MACE-MPA-0 (machine-learned potential) run on Ta3NbP4 in C2 finished: volume of the conventional unit cell = 247.8 Å³, number of formula units Z = 2
r2SCAN run on cubic Mg3P2 finished: unit cell volume = 1733 Å³, number of formula units Z = 16
PET-MAD-S 1.6 (machine-learned potential) run on Si in No. 11 finished: conventional cell volume = 208.3 Å³, number of atoms in the cell = 10
PET-OMAD-S (machine-learned potential) run on AgZnTe2 in No. 39 finished: unit cell volume (32 atoms) = 926.8 Å³
HISS run on Ta6W5Mo in Immm finished: volume of the conventional unit cell (Z = 2) = 399.5 Å³, volume per atom = 16.65 Å³
HSEsol run on RuRh4Ga5 in No. 123 finished: unit cell volume (Z = 1) = 131.2 Å³
r2SCAN+rVV10 run on ZrIBr in No. 164 finished: conventional cell volume (12 atoms) = 334.1 Å³
HSE06 run on LaGaSe2 in No. 26 finished: unit cell volume (8 atoms) = 198.5 Å³, volume per atom = 24.82 Å³
r2SCAN run on Ti3NbC4 in No. 65 finished: unit-cell volume = 166.9 Å³, number of formula units Z = 2
MACE-MPA-0 (machine-learned potential) run on TaGeNi12Ga2 in I4/mmm finished: conventional cell volume = 374.2 Å³, number of atoms in the cell = 32
r2SCAN+U run on NASICON-type Na4Fe2(PO4)3 finished: unit cell volume (hexagonal axes) = 1468 Å³, number of formula units Z = 6, volume per atom = 11.65 Å³
MACE-MPA-0 (machine-learned potential) run on orthorhombic NiGe in Pnma finished: conventional cell volume = 109.7 Å³, number of formula units Z = 4, volume per atom = 13.72 Å³
PBEsol run on NaTiO3 in No. 99 finished: unit-cell volume (Z = 1) = 65.27 Å³
r2SCAN run on Hf3ZnN in No. 63 finished: unit-cell volume = 326.0 Å³, number of atoms in the cell = 20
GFN1-xTB (tight binding) run on Al3P2As in No. 44 finished: cell volume (Z = 2) = 256.9 Å³, volume per atom = 21.41 Å³
r2SCAN+rVV10 run on KSe4S5 in No. 2 finished: volume of the conventional unit cell = 579.2 Å³, number of atoms in the cell = 20
HSEsol run on Zn4AsPI2 in No. 82 finished: unit cell volume (Z = 2) = 414.6 Å³
PBEsol run on Zr4GaZnC2 in No. 187 finished: unit cell volume = 132.8 Å³, number of formula units Z = 1, volume per atom = 16.59 Å³
r2SCAN run on Ni3Ga3Al in No. 160 finished: conventional cell volume (hexagonal axes) = 273.4 Å³, number of atoms in the cell = 21, volume per atom = 13.02 Å³
HSE06 run on SrMg5P4 in No. 164 finished: unit cell volume = 211.6 Å³, number of formula units Z = 1
PBE run on TiSnAs2Te2 in No. 44 finished: unit cell volume = 288.1 Å³, number of atoms in the cell = 12, volume per atom = 24.00 Å³
r2SCAN run on MoReB4 in No. 187 finished: unit cell volume = 55.68 Å³, number of atoms in the cell = 6
PBE run on ZrCr2Nb2N5 in Imm2 (remark: not the ground state) finished: cell volume (Z = 2) = 207.4 Å³, volume per atom = 10.37 Å³
r2SCAN run on Li3Lu2ScSe6 in No. 162 finished: unit cell volume (12 atoms) = 261.3 Å³